Calculated properties

We ran r²SCAN+rVV10 on GaTi4Zr2CsSi9Te2 (space group P-4m2, #115) and found that its mean specific surface energy of the Wulff polyhedron is 0.62 J/m2, its Wulff area ratio A_{hkl}/A_total for the dominant form is 72 %, its Wulff shape flatness is 4.9, its elongation of the Wulff shape is 1, its sphericity (Wulff construction) is 0.61 and its energy of formation of a 5 nm nanocrystal is -0.575 eV/atom.